Simulation summary

| compound | symmetry | method | result |
|---|---|---|---|
| ordered In0.75Ga0.25As | No. 25 | MACE-MPA-0 (machine-learned potential) | cell volume 225.9 Å³; number of atoms in the cell 8 |
| Ta3NbN4O4 | No. 8 | GGA-PBEsol | volume of the unit cell 321.7 Å³; number of formula units Z 2; volume per atom 13.41 Å³ |